First-principles data

At the r2SCAN+rVV10 with HSE06 band edges level, a S substitutional on Br (S_Br) in InBr3 (R-3, no. 148) (in the growth that favours it most) shows a defect formation enthalpy with the Fermi energy at midgap of 1.58 eV.
At the r2SCAN with HSE06 band edges level, a Be substitutional on B (Be_B) in KNa2BO3 (Pmmn, no. 59) (in the growth that favours it most) (remark: further charges may be stable) shows a defect formation enthalpy with the Fermi energy at midgap of 0.04 eV.
At the r2SCAN+rVV10 with HSE06 band edges level, a La self-interstitial (La_i) in alpha-La2S3 (in the growth that favours it most) (remark: further charges may be stable) shows a defect formation enthalpy with the Fermi energy at midgap of 0.99 eV.
At the r2SCAN+rVV10 with HSE06 band edges level, a F substitutional on Se (F_Se) in AgIn5Se8 (P-42m, no. 111) (site 4n at 0.28 0.28 0.88, in the growth that favours it most) shows a defect formation enthalpy with the Fermi energy at midgap of 0.71 eV.
According to r2SCAN with HSE06 band edges, a Bi monovacancy (V_Bi) in monoclinic BaBiO3 (C2/m, no. 12) (site 2a at 0 0 0, in the growth that favours it most) (remark: further charges may be stable) has a defect formation enthalpy with the Fermi energy at midgap of 1.67 eV.
At the r2SCAN with HSE06 band edges level, Er on Sn's site in Ti2SnO6 (P-31m) (in the growth that favours it most) (remark: further charges may be stable) shows a defect formation enthalpy with the Fermi energy at midgap of 0.45 eV.
According to r2SCAN+rVV10 with HSE06 band edges, a H monovacancy (V_H) in C14H14N12O6Zn (P-1, no. 2) (site 2i at 0.1 0.56 0.29, in equilibrium with the phases into which the crystal would decompose) has a defect formation enthalpy with the Fermi energy at midgap of 1.30 eV.
At the r2SCAN with HSE06 band edges level, interstitial As in HfO2 (Pca21) (in the growth that favours it most) shows a defect formation enthalpy with the Fermi energy at midgap of 7.03 eV.
At the r2SCAN+rVV10 with HSE06 band edges level, a Mg substitutional on Ga (Mg_Ga) in ordered Ga0.8Al0.2Sb (R3m, no. 160) (site 3a at 0 0 0.2, in the growth that favours it most) shows a defect formation enthalpy with the Fermi energy at midgap of 0.32 eV.
According to r2SCAN+rVV10 with HSE06 band edges, a Se monovacancy (V_Se) in ZnIn2Te3Se (P1, no. 1) (in the growth that favours it most) (remark: further charges may be stable) has a defect formation enthalpy with the Fermi energy at midgap of 1.52 eV.
According to r2SCAN with HSE06 band edges, an O monovacancy (V_O) in CaPdP2O7 (Imma, no. 74) (site 16j at 0.22 0.14 0.44, in the growth that favours it most) (remark: further charges may be stable) has a defect formation enthalpy with the Fermi energy at midgap of 2.20 eV.
At the r2SCAN with HSE06 band edges level, an O self-interstitial (O_i) in Sc11Nb3O24 (P1, no. 1) (in the growth that favours it most) shows a defect formation enthalpy with the Fermi energy at midgap of 1.29 eV.
According to r2SCAN with HSE06 band edges, a Cl substitutional on S (Cl_S) in InS (Pnnm, no. 58) (in the growth that favours it most) has a defect formation enthalpy with the Fermi energy at midgap of 0.10 eV.
According to r2SCAN+rVV10 with HSE06 band edges, O on Sb's site in CdGa4Sb4Se (R3m) (site 3a at 0 0 0.95, in the growth that favours it most) has a defect formation enthalpy with the Fermi energy at midgap of 2.78 eV.
According to r2SCAN+rVV10 with HSE06 band edges, an O substitutional on Se (O_Se) in AgAuTeSe3 (P21/m, no. 11) (site 4f at 0.06 0.01 0.29, in the growth that favours it most) has a defect formation enthalpy with the Fermi energy at midgap of 1.68 eV.
According to r2SCAN with HSE06 band edges, a Ni substitutional on In (Ni_In) in InSbO4 (P21/c, no. 14) (in the growth that favours it most) has a defect formation enthalpy with the Fermi energy at midgap of 1.25 eV.
According to r2SCAN with HSE06 band edges, antisite F on the Se sublattice (F_Se) in SrCuSeF (P4/nmm, no. 129) (in the growth that favours it most) has a defect formation enthalpy with the Fermi energy at midgap of 2.24 eV.
At the r2SCAN with HSE06 band edges level, the H interstitial (H_i) in SrTiN2 (P4/nmm, no. 129) (in the growth that favours it most) shows a defect formation enthalpy with the Fermi energy at midgap of 0.38 eV.
According to r2SCAN+rVV10 with HSE06 band edges, Br on Se's site in 1T-SnSe2 (P-3m1) (in the growth that favours it most) (remark: further charges may be stable) has a defect formation enthalpy with the Fermi energy at midgap of 0.06 eV.
At the r2SCAN+rVV10 with HSE06 band edges level, Ge on P's site in NaP15 (P-1) (site 2i at 0.34 0.69 0.93, in the growth that favours it most) shows a defect formation enthalpy with the Fermi energy at midgap of 0.73 eV.
At the r2SCAN with HSE06 band edges level, an Ir monovacancy (V_Ir) in IrSbTe (P213, no. 198) (in the growth that favours it most) shows a defect formation enthalpy with the Fermi energy at midgap of 2.35 eV.
At the r2SCAN with HSE06 band edges level, an O monovacancy (V_O) in ordered W0.5Mo0.5O3 (Amm2, no. 38) (site 4e at 0.5 0.24 0.34, in the growth that favours it most) (remark: further charges may be stable) shows a defect formation enthalpy with the Fermi energy at midgap of -0.55 eV.
At the r2SCAN with HSE06 band edges level, a Mg substitutional on Cu (Mg_Cu) in Cu2CdGeSe3S (Cm, no. 8) (in the growth that favours it most) shows a defect formation enthalpy with the Fermi energy at midgap of 0.56 eV.
At the r2SCAN+rVV10 with HSE06 band edges level, Cd vacancy in Ag2CdSnSe3S (Cm) (in the growth that favours it most) shows a defect formation enthalpy with the Fermi energy at midgap of 1.42 eV.
According to r2SCAN with HSE06 band edges, a Cu monovacancy (V_Cu) in SrCuScS3 (Cmcm, no. 63) (in the growth that favours it most) has a defect formation enthalpy with the Fermi energy at midgap of -0.09 eV.
According to r2SCAN with HSE06 band edges, interstitial O in PtIn6Ge2O9 (Fm-3m) (in the growth that favours it most) has a defect formation enthalpy with the Fermi energy at midgap of 2.66 eV.
At the r2SCAN with HSE06 band edges level, antisite N on the O sublattice (N_O) in Sn2O(CN2) (Pccn, no. 56) (in equilibrium with the phases into which the crystal would decompose) (remark: further charges may be stable) shows a defect formation enthalpy with the Fermi energy at midgap of 0.46 eV.
According to r2SCAN with HSE06 band edges, a C substitutional on As (C_As) in MgSiAsP (I212121, no. 24) (in the growth that favours it most) (remark: further charges may be stable) has a defect formation enthalpy with the Fermi energy at midgap of 2.23 eV.
At the r2SCAN with HSE06 band edges level, a F substitutional on O (F_O) in Sn(SeO3)2 (P21/c, no. 14) (site 4e at 0.28 0.16 0.2, in the growth that favours it most) shows a defect formation enthalpy with the Fermi energy at midgap of 0.89 eV.
At the r2SCAN with HSE06 band edges level, a Li substitutional on Cu (Li_Cu) in Cu3N (Pm-3m, no. 221) (in equilibrium with the phases into which the crystal would decompose) (remark: Its formation energy is below zero at every Fermi level, so either the crystal takes up this defect in bulk, or a competing phase that would limit it isn't listed) shows a defect formation enthalpy with the Fermi energy at midgap of -0.59 eV.
According to r2SCAN+rVV10 with HSE06 band edges, In on Cd's site in MgCdSn2As4 (I-4) (in the growth that favours it most) (remark: further charges may be stable) has a defect formation enthalpy with the Fermi energy at midgap of -0.15 eV.
According to r2SCAN with HSE06 band edges, a Li monovacancy (v_Li) in LiVO2(TeO3) (P212121, no. 19) (in the growth that favours it most) has a defect formation enthalpy with the Fermi energy at midgap of 0.90 eV.